r²SCAN run on Lu₇Ir₅Te₈ (space group Amm2) finished: density = 10.36 g/cm³, cohesive energy = 5.30 eV/atom